Calculated properties

Ta2NiS5 (Cmcm)
functional: r2SCAN with spin–orbit coupling
remark: The undoped crystal's own electrons and holes change the coefficient by 10 μV/K or more up to 10²⁰ per cm³ at 300 K, up to 10²⁰ at 600 K and up to 10²¹ at 900 K, and the second set's often at heavier doping and lower temperature too. Those values, of which some even have their sign reversed, hang on the gap, and on giving electrons and holes the same relaxation time. r2SCAN usually makes a gap too narrow. HSE06 gives these bands a gap of 0.46 eV
undoped conductivity over relaxation time (c, 300 K): 2.3 ×10¹⁸ per Ω m s
undoped conductivity over relaxation time (c, 600 K): 5.1 ×10¹⁸ per Ω m s
undoped conductivity over relaxation time (c, 900 K): 7.1 ×10¹⁸ per Ω m s